Calculated properties

K4CdSF4 [I4/mmm] by derived from G0W0@HSE06 → Eg(G0W0) − Eg(HSE06) 0.92 eV
Na4CdO3 [Cc, no. 9] by derived from G0W0@HSE06 → Eg(G0W0) − Eg(HSE06) 1.27 eV